Sc5CSe4 in I4/m, #87
functional: r²SCAN
Sc–C nearest-neighbor distance: 2.26 Å
Sc–Se nearest-neighbor distance: 2.69 Å

CaPd6Bi in P4/mmm, #123
functional: r²SCAN
DOS(E_F) (with SOC): 0.45 per eV per atom

MgZn2WN4 in I-42m
functional: GGA-PBEsol
minimum optical phonon frequency ω_min at the Γ point (imaginary modes negative): 150.4 1/cm

Ba3OTe2 in Pnma, #62
functional: r²SCAN+rVV10
ΔE_hull: 47 meV atom⁻¹
E_coh per atom: 4.76 eV per atom
density: 5.20 g/cc
E_form (SOC): -2.333 eV per atom